- CaSrBa2 (P2/m): r²SCAN density of states at the Fermi energy 1.06 per eV per atom
- Ga2Pt3Sc (P6_3/mmc): r²SCAN density of states at the Fermi energy 0.29 per eV per atom
- SrYMg4 (F-43m): r²SCAN density of states at the Fermi energy 0.64 per eV per atom
- CdO (Pm-3m): r²SCAN density of states at the Fermi energy 0.060 per eV per atom
- Sn3Ni2Y2 (Cmcm): r²SCAN density of states at the Fermi energy 0.48 per eV per atom
- Sn2Pd4Sr (P4_2/mnm): r²SCAN density of states at the Fermi energy 0.56 per eV per atom
- V2Te3Se (C2/m): r²SCAN+rVV10 density of states at the Fermi energy 0.48 per eV per atom
- CaMg2Au4In (R-3m): r²SCAN density of states at the Fermi energy 0.32 per eV per atom
- Rh3LaC (Pm-3m): r²SCAN density of states at the Fermi energy 0.17 per eV per atom
- Ta2GeC (R3m): r²SCAN density of states at the Fermi energy 0.23 per eV per atom
- TbAu3Al7 (R-3c): r²SCAN density of states at the Fermi energy 0.18 per eV per atom
- Y2MnIr3Si4 (P-4m2): r²SCAN density of states at the Fermi energy 0.51 per eV per atom